Computed values

When wurtz-stannite Cu<sub>2</sub>CdSiSe<sub>4</sub> is calculated with DFT-r2SCAN, the rms displacement along one axis (Cd, 0 K) is 4.7 pm and the rms displacement along one axis (Cd, 300 K) is 13.1 pm. When MgB4 [Pnma] is calculated with DFT-r2SCAN, the rms displacement along one axis (B, 0 K) is 5.2 pm, the rms displacement along one axis (B, 300 K) is 6.2 pm, the rms displacement along one axis (Mg, 0 K) is 5.9 pm and the rms displacement along one axis (Mg, 300 K) is 9.5 pm.